Computed values

glassy SiAlON (34.3 at.% Si, 3.4 at.% Al, 39.9 at.% O and 22.4 at.% N); r2SCAN meta-GGA (remark: a learned potential made the glass); formation energy -2.142 eV per atom
glassy Te-As-Ge-Si (27 at.% As, 18 at.% Ge and 10 at.% Si, balance Te); r2SCAN+D3 (remark: a learned potential made the glass); formation energy 0.0742 eV per atom